Calculated properties

* lanthanum rhodium tin phosphide LaRh2SnP in P4/nmm, tetragonal: HSE06 calculated band gap 0.00 eV